Calculated properties

compound	space group	case	functional	result
CdZn2Te3	#156	at 1.5 GPa	DFT-PBEsol	lowest zone-centre optic mode frequency (negative when imaginary) 28.05 cm-1
GdLuCu2O2S2	#99	-	r²SCAN shifted to the HSE06 gap	theoretical absorption onset relative to the band gap 0.05 eV; direct-transition absorption onset at α = 10 × 10⁴ cm⁻¹ 3.41 eV; direct optical absorption coefficient α at λ = 589 nm 0.00 per μm; ideal solar cell efficiency for a 0.5 μm thick absorber with direct absorption only 9.7 %